Computed values

Compound	Space group	Functional	E_form [eV/atom]
TaSnS2Se2	P3m1	r2SCAN+rVV10	-0.61